| Formula | Space group | Case | Theory | Electronic heat capacity coefficient γ [mJ/(mol K²)] |
|---|---|---|---|---|
| Hf2TiNbN | P4/mmm | - | PBEsol+DMFT | 8.275 |
| ScNiAl | P6_3/mmc | - | PBEsol+DMFT | 4.386 |
| BaCo2Si | P6_3/mmc | -1.2% biaxial strain in the (0001) plane | PBEsol+DMFT | 16.680 |
| Co3Ni2 | P4/mmm | +2.25% biaxial strain in the (110) plane | PBEsol+DMFT | 95.60 |